First-principles data

At the r2SCAN level, La2Cu2GeSn (space group P-6m2) (remark: doubtful) shows a Drude plasma energy (mean over directions) of 2.063 eV, a Drude plasma energy (along c) of 0.882 eV, a resistivity times mean free path, ρλ (mean over directions) of 57.04 10⁻¹⁶ Ω m² and a resistivity times mean free path, ρλ (along c) of 179.7 10⁻¹⁶ Ω m².
At the PBEsol level, Cu<sub>4</sub>PtHf (space group F-43m) (remark: doubtful: two programs disagree under PBEsol) shows a Drude plasma energy (mean over directions) of 2.799 eV and a resistivity times mean free path, ρλ (mean over directions) of 27.51 10⁻¹⁶ Ω m².
According to PBEsol, ZrRuRhGa (space group F-43m) has a Drude plasma energy (mean over directions) of 1.677 eV, a resistivity times mean free path, ρλ (mean over directions) of 86.43 10⁻¹⁶ Ω m², a Poisson's ratio (Hill average) of 0.303, a longitudinal speed of sound in a polycrystal of 5.802 km/s, a transverse speed of sound in a polycrystal of 3.083 km/s and an elastic Debye temperature of 414.9 K.